Crystal & Space group & Case & Method & Outer atoms move out from slab middle (Cr) [Å] & Outer atoms move out from slab middle (O) [Å] \\
\hline
chromium(II) orthosilicate(010) surface & Fddd & CrO2 termination above Si & r2SCAN+U & -0.47 & -0.13 \\